Simulation summary

- Cu3TaZr2 in P4/mmm, no. 123: GGA-PBEsol bulk modulus B 149 GPa
- Br6FeRb2Sn in Immm, no. 71: r2SCAN+U+rVV10 effective hole mass parallel to b 0.93 mₑ, mh* (∥ a) 0.94 mₑ, hole mass parallel to the c-axis 0.99 mₑ
- CrCmOS2 in C2/m, no. 12: r²SCAN Vzz(O) 3.26 ×10²¹ V/m², EFG asymmetry parameter η at the O site 0.18, O quadrupolar coupling magnitude 2.02 MHz, highest zero-field quadrupole resonance frequency of the O nuclei 0.601 MHz
- CuRhSr in Imma, no. 74: r²SCAN (remark: metallic, and in good metals electrons carry most of the heat) K/G 2.68, longitudinal speed of sound 4.21 km/s, transverse elastic wave velocity vt 2.10 km/s, Debye sound velocity vD 2.35 km/s, characteristic Debye temperature Θ 265 K, minimum lattice thermal conductivity 0.67 W m-1 K-1
- F5K4Mg in I4/m, no. 87: r²SCAN heat of formation -2.9 eV atom⁻¹
- SbSn2Ti6 in P-62m, no. 189: r²SCAN electron occupation of the 3d subshell per titanium atom 3.0, occupied Ti 3d band centre relative to EF -1.39 eV, electron occupation of the 5s subshell per tin atom 1.4, occupied Sn 5s band centre relative to EF -8.15 eV, electron occupation of the 5p subshell per tin atom 3.2, occupied Sn 5p band centre relative to EF -2.91 eV
- 9R-BaMnO3 in R-3m, no. 166: r2SCAN+U 11 component of the elastic stiffness tensor in Voigt notation 220 GPa, 12 component of the elastic stiffness tensor in Voigt notation 73.1 GPa, 13 component of the elastic stiffness tensor in Voigt notation 50.0 GPa, 33 component of the elastic stiffness tensor in Voigt notation 274 GPa, 44 component of the elastic stiffness tensor in Voigt notation 49.4 GPa, 14 component of the elastic stiffness tensor in Voigt notation 2.3 GPa
- Co8Hf2ScTa in R3m, no. 160: r²SCAN net magnetization 0.7 μB per atom
- O9Sc2V4 in P2/c, no. 13: HSE06 calculated minimum direct band gap 2.37 eV
- Tutton salt Rb2Ni(SeO4)2·6H2O: r2SCAN+U Vzz(Rb) 2.04 ×10²¹ V/m², EFG asymmetry parameter η at the Rb site 0.76, Rb quadrupolar coupling magnitude 6.60 MHz, highest zero-field quadrupole resonance frequency of the Rb nuclei 3.60 MHz, Vzz(Ni) -2.91 ×10²¹ V/m², EFG asymmetry parameter η at the Ni site 0.23
- AuBrCs2I2Rb2 in Cmmm, no. 65: GGA-PBEsol volume per atom 48 Å^3/atom
- Cu2GeSSe2 in Imm2, no. 44: r²SCAN bulk modulus B 71 GPa
- Au2CaLa in Amm2, no. 38: r²SCAN bandwidth of hyperbolic dispersion 0.00 eV, interband ε2 averaged over 800–2500 nm 39
- AuMgPtTi in F-43m, no. 216: MACE-MPA-0 (machine-learned potential) (remark: without LO-TO splitting) ω_max(Γ) 266 cm^-1
- BiCuPtS3 in P212121, interstitial H, in the growth that favours it most: r2SCAN with HSE06 band edges ΔHf (EF = E_VBM + Eg/2) 1.18 eV
- Ba2Br2Se in R-3m, no. 166: r2SCAN+rVV10 conduction-band effective mass 0.72 mₑ